{"compound": "ZnCo7N2", "space_group": "Fm-3m", "method": "r²SCAN", "net moment per formula unit [μB]": 10.72}
{"compound": "Cu2PSe3", "space_group": "P2_1/c", "method": "r2SCAN+rVV10", "magnetic moment [μB per formula unit]": 0.00}
{"compound": "MnS", "space_group": "I-4m2", "method": "PBEsol", "magnetic moment [μB per formula unit]": 0.00}
{"compound": "Co8BaP4", "space_group": "I4/m", "method": "r²SCAN", "total spin moment [μB per formula unit]": 0.00}
{"compound": "PbRh2Sb", "space_group": "P-6m2", "method": "r²SCAN", "net moment [μB/formula unit]": 0.00}
{"compound": "Ga2Co", "space_group": "Fm-3m", "method": "LDA", "total spin moment per formula unit [μB]": 0.00}
{"compound": "Cs2ZnZrSe4", "space_group": "Fddd", "method": "r²SCAN", "magnetic moment [μB/formula unit]": 0.00}
{"compound": "Cu6La2CaBa3O13", "space_group": "Cm", "method": "r2SCAN+U", "net moment [μB/formula unit]": 0.00}